With r2SCAN+D4, we obtain for As2Te3 in R3c (orbitals: As Te) a calculated monolayer Eg,dir − Eg of 0.10 eV, an ionisation energy of a free-standing layer of 5.32 eV, a vacuum level difference across the freestanding monolayer of 0.38 eV, a calculated Eg(monolayer) − Eg(bulk) of 0.67 eV and an isolated-layer net areal moment density m/A of 0 μB per nm².